DFT results

Task: estimate the r2SCAN+U result for CoPO4 (cobalt(III) phosphate) [Pca21].
Answer: effective hole mass parallel to a 19 mₑ, hole effective mass along [001] 19 mₑ and hole effective mass along b 24 mₑ

Q: What does DFT-r2SCAN give for HfZrO4 [P21/c]?
A: The hole mass 33° off the a-axis is 1.9 mₑ, the hole effective mass along b is 1.9 mₑ and the mh at 33° to the (001) plane normal is 2.2 mₑ.

Q: What does r2SCAN+rVV10 give for C10H24AlN3 [P-1]?
A: The effective mass of holes at 12° to the bc-plane normal is 6.9 mₑ, the hole mass along an axis tilted 22° from [10−1] is 9.9 mₑ and the effective hole mass along a direction 16 degrees from the crystallographic b axis is 31 mₑ.

Q: What does r2SCAN+rVV10 give for Rb2SnP2 [Ibam]?
A: The hole effective mass along [001] is 0.84 mₑ, the hole effective mass along b is 1.4 mₑ and the effective hole mass parallel to a is 4.3 mₑ.

Q: What does r2SCAN+U give for La2CuFeO6 [P21/c]?
A: The hole mass 2° off the a-axis is 0.43 mₑ, the hole effective mass along b is 0.48 mₑ and the mh at 2° to the (001) plane normal is 2.9 mₑ.

Q: What does DFT-r2SCAN give for Ag3HgBr2F6 [C2/m]?
A: The hole effective mass along b is 0.57 mₑ, the effective hole mass along a direction tilted 5° from the c axis is 1.3 mₑ and the effective mass of holes at 5° to the bc-plane normal is 1.9 mₑ.

Task: estimate the r2SCAN+rVV10 result for SrPrCuSe3 [Pnma].
Answer: hole effective mass along b 0.79 mₑ, effective hole mass parallel to a 1.4 mₑ and hole effective mass along [001] 2.0 mₑ

Q: What does r2SCAN+U give for BaSr2CoO5 [I4/mcm]?
A: The mh (∥ ab) is 23 mₑ and the hole effective mass along [001] is 0.49 mₑ.

Task: estimate the r2SCAN+rVV10 result for CsOsHCl6 [P-1].
Answer: hole mass along an axis tilted 17° from [10−1] 6.3 mₑ, hole mass along an axis tilted 12° from [111] 17 mₑ and hole mass along an axis tilted 9° from [01−1] 30 mₑ

Q: What does r2SCAN+U give for Cr2Ti7O17 [P-1]?
A: The hole effective mass along b is 9.9 mₑ.

Task: estimate the r2SCAN+rVV10 result for CaBi2Te4 [R-3m].
Answer: mh (∥ ab) 0.42 mₑ and hole effective mass along [001] 2.3 mₑ

Task: estimate the r2SCAN+rVV10 result for C9H6BrNO [P21/c].
Answer: hole mass along an axis tilted 2° from [101] 4.6 mₑ

Q: What does DFT-r2SCAN give for SrRu(BO3)2 [R-3]?
A: The mh (∥ ab) is 5.5 mₑ and the hole effective mass along [001] is 6.0 mₑ.

Task: estimate the r2SCAN+rVV10 result for CuPaSn2S5 [Cmc21].
Answer: effective hole mass parallel to a 0.39 mₑ, hole effective mass along b 1.1 mₑ and hole effective mass along [001] 1.2 mₑ

Q: What does r2SCAN+rVV10 give for hydrogen bromide phase III?
A: The effective hole mass parallel to a is 0.65 mₑ, the hole effective mass along b is 3.3 mₑ and the hole effective mass along [001] is 4.0 mₑ.

Q: What does DFT-r2SCAN give for Li6MgO4 [P42/nmc]?
A: The mh (∥ ab) is 3.2 mₑ and the hole effective mass along [001] is 3.9 mₑ.

Task: estimate the DFT-r2SCAN result for KY2AgS4 [Cmcm].
Answer: effective hole mass parallel to a 0.39 mₑ, hole effective mass along [001] 1.5 mₑ and hole effective mass along b 6.6 mₑ

Task: estimate the DFT-r2SCAN result for Am3NbO6 [P21/c].
Answer: hole effective mass along [001] 6.1 mₑ and hole effective mass along b 20 mₑ

Q: What does r2SCAN+rVV10 give for RbHg2InS4 [I222]?
A: The hole effective mass along b is 1.4 mₑ, the effective hole mass parallel to a is 2.0 mₑ and the hole effective mass along [001] is 6.1 mₑ.

Q: What does DFT-r2SCAN give for Cu2HfTeSe2 [C2/m]?
A: The hole effective mass along b is 0.25 mₑ, the effective hole mass parallel to a is 2.0 mₑ and the hole effective mass perpendicular to the ab plane is 2.3 mₑ.

Q: What does DFT-r2SCAN give for CsKSnF6 [P312]?
A: The mh (∥ ab) is 41 mₑ and the hole effective mass along [001] is 25 mₑ.

Q: What does r2SCAN+U give for PbFeP2O7 [P21/c]?
A: The effective hole mass parallel to a is 46 mₑ.

Q: What does DFT-r2SCAN give for scheelite-type sodium pertechnetate?
A: The mh (∥ ab) is 3.8 mₑ and the hole effective mass along [001] is 6.2 mₑ.

Q: What does DFT-r2SCAN give for Ba2TiGe2O8 [P4bm]?
A: The mh (∥ ab) is 3.2 mₑ.